DFT results

SrCrTi(PO4)3 [R3c]
functional: r2SCAN+U
in-plane electron effective mass m*_ab: 9.4 mₑ
conduction-band effective mass along c: 7.5 mₑ

Nb3NiAl3Si2 [P-62m]
functional: DFT (r2SCAN)
bandwidth of hyperbolic dispersion: 0.00 eV
mean interband ε″ (800–2500 nm): 42

ordered Rb1.5K0.5Te [P-4m2]
functional: r2SCAN+rVV10
E_hull: 23 meV atom⁻¹
atomization energy per atom: 2.59 eV/atom
mass density: 3.09 g/cm3
formation energy E_f calculated with spin–orbit coupling (SOC): -1.184 eV/atom

I-42d AgInS2(101) on I-42d AgInSe2(101)
functional: r2SCAN+rVV10
work of separation: 0.99 J/m2
shortest interatomic distance across the interface: 2.51 Å
dipole at the interface: 0.25 eV

CsRb2CuCl5 [I422]
functional: r2SCAN+U+rVV10
calculated minimum direct energy gap: 0.96 eV

AgMn2InS4 [I-42m], T/K = 300
functional: DFT (r2SCAN)
frequency at 50% cumulative lattice thermal conductivity: 31 cm⁻¹
frequency at 90% cumulative lattice thermal conductivity: 109 cm⁻¹

Hf3Nb3Sn2 [R32]
functional: DFT (r2SCAN)
average net Bader charge per Hf atom: 0.88 e
average net Bader charge per Nb atom: -0.01 e
average net Bader charge per Sn atom: -1.31 e

ScPuF6 [Fm-3m]
functional: DFT (r2SCAN)
E_f: -4.1 eV/atom

Heusler Co2TiSi
functional: rVV10
spin contribution to the Co magnetic moment: 1.02 μ_B
spin contribution to the Ti magnetic moment: 0.01 μ_B

EuInN [P4/nmm]
functional: DFT (r2SCAN)
CIELAB lightness: 76
CIELAB red-green coordinate a*: 2
yellowness (b*): 17
C*: 17

Fe8Al(101) surface [I4/mmm]
functional: DFT (r2SCAN)
vacuum work function: 4.0 eV

Au3In4 [C2/m]
functional: DFT (r2SCAN)
gold 5d occupation number per atom: 9.6
E_F-referenced center of mass of the occupied Au 5d partial DOS: -5.08 eV
indium 5s occupation number per atom: 1.3
E_F-referenced center of mass of the occupied In 5s partial DOS: -5.33 eV
indium 5p occupation number per atom: 2.0
E_F-referenced center of mass of the occupied In 5p partial DOS: -3.48 eV